Computed values

| compound | space group | functional | cell volume [Å³] | number of formula units Z |
|---|---|---|---|---|
| orthorhombic Ti3PtP2 | Pmc21 | r²SCAN+rVV10 | 174.5 | 2 |